crystal, symmetry, theory, result
trigonal Na4Sn3GeP4, P3m1, r2SCAN+rVV10, cell volume V 290.0 Å³; number of atoms in the cell 12; volume per atom 24.17 Å³
rhombohedral Pb5Se4Te, R3m, HSE, cell volume V (hexagonal axes) 1201 Å³; number of formula units Z 3; volume per atom 40.03 Å³
trigonal MgLaNi2Si2, P-3m1, r²SCAN, cell volume V (Z = 1) 101.7 Å³
monoclinic Ti4Pt3NiSi8, Pm, r²SCAN, cell volume V 242.4 Å³; number of formula units Z 1